DFT results

Calculations on Tl2CuRhBr6 (R-3) with r2SCAN+rVV10 yield a magnetic moment of 0.00 μB/formula unit.
With r2SCAN+rVV10, we obtain for Co3RhMn4 (I4/mmm, No. 139) a total spin moment of 16.33 μB per formula unit.